Simulation summary

Task: estimate the r2SCAN+rVV10 result for NaBa3Ru (space group P63/mmc).
Answer: theoretical density 4.15 g/cm³ and cohesive energy of the solid 2.73 eV/atom

In the lab, Se3SnTl4 (P4/ncc) shows a density of 8.25 g/cm³ (directly measured).
Task: estimate the PBE result for Se$_3$SnTl$_4$ (space group I4/mcm, No. 140).
Answer: theoretical density 8.30 g/cm³, energy relative to competing phases 40 meV/atom, cohesive energy of the solid 2.73 eV/atom and electronic DOS g(E$_F$) 0.011 per eV per atom

Q: What does r2SCAN give for KS$_3$Ta (space group Cmc2$_1$, No. 36)?
A: The theoretical density is 4.11 g/cm³ and the cohesive energy of the solid is 4.83 eV/atom.

Q: What does r2SCAN+rVV10 give for InNb$_6$Te$_8$ (space group P-3, No. 147)?
A: The theoretical density is 7.70 g/cm³, the energy relative to competing phases is 7 meV/atom, the cohesive energy of the solid is 4.74 eV/atom and the electronic DOS g(E$_F$) is 0.35 per eV per atom.

Q: What does PBE give for Rb2BeMnO4 (space group C2)?
A: The theoretical density is 4.19 g/cm³, the energy relative to competing phases is 106 meV/atom and the cohesive energy of the solid is 4.51 eV/atom.

Task: estimate the r2SCAN+rVV10 result for At$_4$CaSr (space group P2/m, No. 10).
Answer: theoretical density 5.75 g/cm³ and energy relative to competing phases 52 meV/atom

Task: estimate the r2SCAN+rVV10 result for Ca$_2$ClSb (space group R-3m, No. 166).
Answer: theoretical density 3.35 g/cm³, energy relative to competing phases 129 meV/atom and cohesive energy of the solid 3.87 eV/atom

Q: What does r2SCAN give for H$_3$NaSi (space group Cm, No. 8)?
A: The theoretical density is 1.23 g/cm³, the energy relative to competing phases is 32 meV/atom and the cohesive energy of the solid is 2.64 eV/atom.